Calculated properties

crystal, space group, case, theory, isomer shift at Np nuclei (NpAl2 standard) [mm/s]
Na4MgNp3N8, R-3m, 237Np Mössbauer parameters, r2SCAN, -47
Ra2Cu2NpS5, C2/m, 237Np Mössbauer spectrum, r2SCAN, 3